Calculated properties

When FeTi5N6 (C2/m) is calculated with r²SCAN, the elastic modulus c<sub>11</sub> is 525 GPa, the elastic modulus c<sub>12</sub> is 157 GPa, the elastic modulus c<sub>13</sub> is 170 GPa, the elastic modulus c<sub>22</sub> is 533 GPa, the elastic modulus c<sub>23</sub> is 168 GPa and the elastic modulus c<sub>33</sub> is 513 GPa.
We ran r2SCAN+rVV10 on C<sub>6</sub>H<sub>12</sub>N<sub>2</sub>O<sub>5</sub>S (No. 2) and found that its elastic modulus c<sub>11</sub> is 30.1 GPa, its elastic modulus c<sub>12</sub> is 21.5 GPa, its elastic modulus c<sub>13</sub> is 17.0 GPa, its elastic modulus c<sub>22</sub> is 36.3 GPa, its elastic modulus c<sub>23</sub> is 16.4 GPa and its elastic modulus c<sub>33</sub> is 44.6 GPa.
We ran r²SCAN on LaAu<sub>3</sub>F<sub>12</sub> (No. 167) and found that its elastic modulus c<sub>11</sub> is 67.4 GPa, its elastic modulus c<sub>12</sub> is 28.0 GPa, its elastic modulus c<sub>13</sub> is 28.0 GPa, its elastic modulus c<sub>33</sub> is 29.9 GPa, its elastic modulus c<sub>44</sub> is 7.5 GPa and its elastic modulus c<sub>14</sub> is 4.0 GPa.
When Zr<sub>3</sub>TiZn<sub>4</sub> (No. 123) is calculated with r²SCAN, the elastic modulus c<sub>11</sub> is 147 GPa, the elastic modulus c<sub>12</sub> is 93.2 GPa, the elastic modulus c<sub>13</sub> is 96.5 GPa, the elastic modulus c<sub>33</sub> is 155 GPa, the elastic modulus c<sub>44</sub> is 82.3 GPa and the elastic modulus c<sub>66</sub> is 85.6 GPa.